According to DFT-HSE06, Y3Co2Ni (space group P4/mmm) has a unit-cell volume of 122.4 Å³ and a number of atoms in the cell of 6.
According to DFT-r2SCAN, trigonal KNaGa2O(BO3)2 (space group P-31c) has a volume of the conventional unit cell of 325.8 Å³ and a number of formula units Z of 2.
According to DFT-PBEsol, tetragonal Rb4AlGa3O8 (space group P-4m2) has a conventional cell volume of 282.9 Å³ and a number of atoms in the cell of 16.
According to r²SCAN+rVV10, monoclinic Y2OBr2 (space group C2/m) has a conventional cell volume of 508.8 Å³ and a number of atoms in the cell of 20.